SG4 predicts that NdRh6Ge4 (P-6m2) has a conventional cell volume (11 atoms) of 168.6 Å³. r²SCAN gives TiRuIrGa (F-43m, No. 216) a conventional cell volume (16 atoms) of 224.0 Å³.